Simulation summary

Q: What does r²SCAN give for BaPtGe (P213)?
A: The cell volume V (12 atoms) is 313.2 Å³ and the volume per atom is 26.10 Å³.

Task: estimate the r²SCAN result for Zr6C2ON2 (C2/m).
Answer: cell volume V 299.2 Å³, number of atoms in the cell 22 and volume per atom 13.60 Å³

Task: estimate the PBEsol result for the Eu-Cu-Ga compound EuCu2Ga2 (P4/nmm).
Answer: cell volume V 173.5 Å³, number of formula units Z 2 and volume per atom 17.35 Å³

Q: What does PET-OMAD-S (machine-learned potential) give for CaFCl (F-43m)?
A: The cell volume V (12 atoms) is 229.7 Å³.

Q: What does PBEsol give for the Zr-Ta-Ir-Rh compound Zr6Ta3Ir2Rh (Cmmm)?
A: The cell volume V (24 atoms) is 442.4 Å³.

Q: What does r²SCAN give for Fr2NaHgF6 (francium sodium mercury fluoride) (Fm-3m)?
A: The cell volume V (Z = 4) is 749.2 Å³.

Q: What does PET-MAD-S 1.6 (machine-learned potential) give for In2AlPAs2 (Imm2)?
A: The cell volume V is 306.7 Å³ and the number of atoms in the cell is 12.

Q: What does MACE-MPA-0 (machine-learned potential) give for ZrTa2MoSi2 (zirconium tantalum molybdenum silicide) (Cm)?
A: The cell volume V is 195.1 Å³ and the number of formula units Z is 2.

Q: What does r²SCAN give for Ti4V2Ge5 (titanium vanadium germanide) (Ibam)?
A: The cell volume V (Z = 4) is 663.1 Å³.

Task: estimate the WC result for Pb3Zn3S2Se4 (P4mm).
Answer: cell volume V (12 atoms) 282.0 Å³

Task: estimate the PET-OMat-S (machine-learned potential) result for the Mn-Fe compound MnFe3 (P4/mmm).
Answer: cell volume V 44.93 Å³ and number of formula units Z 1

Task: estimate the r²SCAN+D3(BJ) result for CaAuSb (calcium gold antimonide) (F-43m).
Answer: cell volume V 305.1 Å³, number of atoms in the cell 12 and volume per atom 25.42 Å³

Task: estimate the MS1 result for LiLuPdGe (lithium lutetium palladium germanide) (F-43m).
Answer: cell volume V (16 atoms) 258.7 Å³

Task: estimate the MACE-MPA-0 (machine-learned potential) result for orthorhombic tridymite (SiO2) (C2221).
Answer: cell volume V (Z = 8) 379.1 Å³

Q: What does MACE-MPA-0 (machine-learned potential) give for Mg3Y2As4 (magnesium yttrium arsenide) (P-43m)?
A: The cell volume V is 265.4 Å³ and the number of atoms in the cell is 9.

Q: What does SevenNet-0 (machine-learned potential) give for YRu2Zn2C (P4/mmm)?
A: The cell volume V is 91.30 Å³ and the number of atoms in the cell is 6.

Task: estimate the SevenNet-0 (machine-learned potential) result for Ga6P2As3Sb (P-4m2).
Answer: cell volume V 282.2 Å³, number of formula units Z 1 and volume per atom 23.52 Å³

Q: What does r²SCAN+rVV10 give for LiHg4SbTe3 (P-43m)?
A: The cell volume V (9 atoms) is 284.8 Å³ and the volume per atom is 31.65 Å³.

Task: estimate the r²SCAN result for V2H (Pn-3m).
Answer: cell volume V 61.08 Å³ and number of atoms in the cell 6

Task: estimate the LDA result for CdZn4SeTe4 (R-3m).
Answer: cell volume V (hexagonal axes, 30 atoms) 667.2 Å³ and volume per atom 22.24 Å³

Q: What does r²SCAN give for Ga4NAs2Sb (R3m)?
A: The cell volume V (hexagonal axes) is 511.0 Å³ and the number of atoms in the cell is 24.

Q: What does LDA give for the Sn-Cu-In compound Sn3Cu2In (P-6m2)?
A: The cell volume V is 124.0 Å³, the number of atoms in the cell is 6 and the volume per atom is 20.67 Å³.

Q: What does r²SCAN+rVV10 give for Li4Ni3Mn3O10 (lithium nickel manganese oxide) (P-1)?
A: The cell volume V (20 atoms) is 174.8 Å³.

Q: What does r²SCAN give for ordered Ga0.4Al0.6Sb (C2)?
A: The cell volume V is 584.4 Å³ and the number of atoms in the cell is 20.

Q: What does Hartree-Fock give for Cu2AlGaCl8 (copper aluminum gallium chloride) (C2) (remark: doubtful: it relaxed to a cell whose proportions differ from the given one's by over 8%)?
A: The cell volume V is 853.1 Å³ and the number of atoms in the cell is 24.

Task: estimate the PBEsol result for the In-Sn compound In6Sn7 (R-3m).
Answer: cell volume V (hexagonal axes, 39 atoms) 1080 Å³

Q: What does PET-OMat-S+D3(BJ) (machine-learned potential) give for Mg2Cd2Se2TeS (P1)?
A: The cell volume V is 221.9 Å³ and the number of formula units Z is 1.

Q: What does PBE give for RuSi2 (ruthenium silicide) (Fm-3m)?
A: The cell volume V is 182.9 Å³, the number of formula units Z is 4 and the volume per atom is 15.24 Å³.

Q: What does PBEsol give for TiW2TaSi4 (titanium tungsten tantalum silicide) (Pmm2)?
A: The cell volume V (Z = 1) is 118.6 Å³.

Q: What does r²SCAN+rVV10 give for Cu2ZnGeTe2S2 (C2)?
A: The cell volume V (Z = 2) is 355.2 Å³.

Task: estimate the r²SCAN result for the Ta-Cu compound Ta4Cu3 (P6/mmm).
Answer: cell volume V (Z = 1) 106.0 Å³ and volume per atom 15.14 Å³

Q: What does r²SCAN give for potassium nonachloroditungstate(III) (K3W2Cl9) (R3m)?
A: The cell volume V (hexagonal axes, 42 atoms) is 1097 Å³.